Calculations on AuH3K in I4/mmm, No. 139 with DFT-r2SCAN yield an energy above hull of 6 meV/atom, a cohesive energy of 2.49 eV/atom, a density of 5.50 g/cm³ and a formation energy with spin-orbit coupling of -0.247 eV/atom. Calculations on Sr3Sc2TeO9 in P-3m1 with DFT-r2SCAN yield an energy above hull of 0.0 meV/atom, a cohesive energy of 5.75 eV/atom, a density of 5.24 g/cm³ and a formation energy with spin-orbit coupling of -2.990 eV/atom. Calculations on CoF8Sb2 in C2/m, No. 12 with r2SCAN+U+rVV10 yield an energy above hull of 108 meV/atom, a density of 4.13 g/cm³ and a formation energy with spin-orbit coupling of -2.332 eV/atom. With r2SCAN+rVV10, we obtain for Cl6GaTl5 in C2/m, No. 12 an energy above hull of 85 meV/atom, a cohesive energy of 2.98 eV/atom, a density of 5.78 g/cm³ and a formation energy with spin-orbit coupling of -1.021 eV/atom. Calculations on α-CrPO4-type Co2FeO12P3Sr with r2SCAN+U yield an energy above hull of 0.0 meV/atom and a density of 3.99 g/cm³. With DFT-r2SCAN, we obtain for BiO6Sr2Y in C2/m, No. 12 an energy above hull of 13 meV/atom, a cohesive energy of 5.36 eV/atom, a density of 6.34 g/cm³ and a formation energy with spin-orbit coupling of -2.610 eV/atom. With r2SCAN+U, we obtain for F4Na2OV in C2/c, No. 15 an energy above hull of 0.0 meV/atom and a density of 3.03 g/cm³. With DFT-r2SCAN, we obtain for NaO6Si2Y in C2/c, No. 15 an energy above hull of 3 meV/atom, a cohesive energy of 6.32 eV/atom and a density of 3.57 g/cm³. Calculations on BeCsSbTe3 in P21/m, No. 11 with r2SCAN+rVV10 yield an energy above hull of 37 meV/atom, a cohesive energy of 3.04 eV/atom, a density of 4.96 g/cm³ and a formation energy with spin-orbit coupling of -0.535 eV/atom. Calculations on Ba2CuO6Pu in I4/m, No. 87 with r2SCAN+U yield an energy above hull of 3 meV/atom and a density of 7.75 g/cm³. With r2SCAN+rVV10, we obtain for Na2RaS4Sn in I-42m, No. 121 an energy above hull of 0.0 meV/atom, a cohesive energy of 3.85 eV/atom, a density of 3.99 g/cm³ and a formation energy with spin-orbit coupling of -1.384 eV/atom. With DFT-r2SCAN, we obtain for FeO6PuTl in P-31c, No. 163 an energy above hull of 124 meV/atom, a cohesive energy of 4.77 eV/atom, a density of 8.55 g/cm³ and a formation energy with spin-orbit coupling of -1.799 eV/atom. With DFT-r2SCAN, we obtain for Bi7O18Ta3 in C2/m, No. 12 an energy above hull of 4 meV/atom, a cohesive energy of 5.27 eV/atom, a density of 9.33 g/cm³ and a formation energy with spin-orbit coupling of -1.902 eV/atom. In the lab, Bi7O18Ta3 (phase not stated) shows a density of 9.395 g/cm³ (from XRD lattice parameters). Calculations on C14H15N3O5S2 in P1, No. 1 with r2SCAN+rVV10 yield an energy above hull of 275 meV/atom, a cohesive energy of 4.78 eV/atom and a density of 1.57 g/cm³. Calculations on Au2Bi2Rb3Tl in Pm, No. 6 with r2SCAN+rVV10 yield an energy above hull of 34 meV/atom, a cohesive energy of 2.56 eV/atom, a density of 7.38 g/cm³ and a formation energy with spin-orbit coupling of -0.337 eV/atom. With r2SCAN+rVV10, we obtain for K7NbP4 in Pmn21, No. 31 an energy above hull of 0.0 meV/atom, a cohesive energy of 2.88 eV/atom and a density of 2.28 g/cm³.